DFT results

Q: What does r2SCAN+rVV10 give for I4/m Nb5Se4(100) on Pnma LaYO3(100)?
A: The shortest distance across the interface is 1.92 Å and the interface dipole potential step ΔV is 1.03 eV.

Task: estimate the r2SCAN+rVV10 result for TiN (100) on tetragonal HfO2 (100).
Answer: shortest distance across the interface 2.00 Å and interface dipole potential step ΔV 0.101 eV

Task: estimate the r2SCAN+rVV10 result for Fm-3m SnF3(110) on Fd-3m C(110).
Answer: shortest distance across the interface 1.40 Å

Q: What does r2SCAN+rVV10 give for WC (10-10) on Ge2As2Te5 (0001)?
A: The shortest distance across the interface is 2.21 Å and the interface dipole potential step ΔV is 1.07 eV.

Q: What does r2SCAN+rVV10 give for Fm-3m TiN(100) on F-43m ScNiSb(100)?
A: The shortest distance across the interface is 1.82 Å and the interface dipole potential step ΔV is -0.781 eV.

Task: estimate the r2SCAN+rVV10 result for Pt (100) on WO3 (001).
Answer: shortest distance across the interface 2.01 Å and interface dipole potential step ΔV -0.82 eV

Q: What does r2SCAN+rVV10 give for NbP (001) on Ba2ZnN2 (001)?
A: The shortest distance across the interface is 1.96 Å and the interface dipole potential step ΔV is 3.48 eV.

Q: What does r2SCAN+rVV10 give for α-W (111) on K2O (111)?
A: The shortest distance across the interface is 1.99 Å and the interface dipole potential step ΔV is 4.76 eV.

Task: estimate the r2SCAN+rVV10 result for Pt (111) on AlN (11-20).
Answer: shortest distance across the interface 2.13 Å and interface dipole potential step ΔV 1.23 eV

Task: estimate the r2SCAN+rVV10 result for Pm-3m YB6(111) on P-31m CaSb2O6(11-20).
Answer: shortest distance across the interface 1.38 Å and interface dipole potential step ΔV -1.90 eV

Q: What does r2SCAN+rVV10 give for La2Sn2O7 (100) on ZnO (11-20)?
A: The shortest distance across the interface is 1.84 Å.

Q: What does r2SCAN+rVV10 give for P4/mmm BaNb4O6(001) on P63/mmc WSe2(0001)?
A: The shortest distance across the interface is 2.86 Å and the interface dipole potential step ΔV is -0.93 eV.

Task: estimate the r2SCAN+rVV10 result for Cu (111) on Li3P (0001).
Answer: shortest distance across the interface 2.27 Å and interface dipole potential step ΔV 2.88 eV

Task: estimate the r2SCAN+rVV10 result for Tc (10-10) on monoclinic HfO2 (11-1).
Answer: shortest distance across the interface 2.05 Å and interface dipole potential step ΔV 0.438 eV

Task: estimate the r2SCAN+rVV10 result for NbGa3 (001) on NbP (001).
Answer: shortest distance across the interface 2.64 Å

Q: What does r2SCAN+rVV10 give for Fd-3m C(111) on P63/mmc MgMoN2(0001)?
A: The shortest distance across the interface is 2.11 Å.